Crystal	Symmetry	Theory	Result
monoclinic RhInBi2O6	P2_1/c, no. 14	r²SCAN shifted to the HSE06 gap	refractive index at 589 nm at 22° to the c axis 2.69; RI at 589 nm (along b) 2.72; index of refraction at 589 nm along a principal axis tilted 11° from a 2.90
NaYbAs2O7	C2	r²SCAN shifted to the HSE06 gap	index of refraction at 589 nm along a principal axis tilted 20° from a 1.60; refractive index at 589 nm at 32° to the c axis 1.62; RI at 589 nm (along b) 1.63
orthorhombic SnGe3Se4	Pmn2_1, no. 31	r²SCAN+rVV10 shifted to the HSE06 gap	refractive index n_a at 589 nm 3.01; RI at 589 nm (along b) 2.95; refractive index n in the crystallographic c direction at λ = 589 nm 4.28
orthorhombic barium uranate	Pbcm, no. 57	r²SCAN shifted to the HSE06 gap with spin–orbit coupling	refractive index n_a at 589 nm 2.05; RI at 589 nm (along b) 2.01; refractive index n in the crystallographic c direction at λ = 589 nm 2.02
skippenite (Bi2TeSe2)	-	r²SCAN+rVV10 shifted to the HSE06 gap	refractive index for 589 nm light polarised normal to the c axis 6.27; refractive index n in the crystallographic c direction at λ = 589 nm 5.58
triclinic C12H32N2O20P4Sn6	P-1, no. 2	r²SCAN+rVV10 shifted to the HSE06 gap	index of refraction at 46° to the b-axis for a wavelength of 589 nm 1.79; refractive index at 589 nm at 37° to the c axis 1.80; index of refraction at 589 nm along a principal axis tilted 17° from a 1.82
trigonal NaKTeO3	P-3, no. 147	r²SCAN shifted to the HSE06 gap	refractive index for 589 nm light polarised normal to the c axis 1.82; refractive index n in the crystallographic c direction at λ = 589 nm 1.70
monoclinic Ba3V4P6O24	P2_1, no. 4	r²SCAN+U shifted to the HSE06 gap	refractive index at 589 nm at 15° to the c axis 1.75; RI at 589 nm (along b) 1.76; index of refraction at 589 nm along a principal axis tilted 15° from a 1.78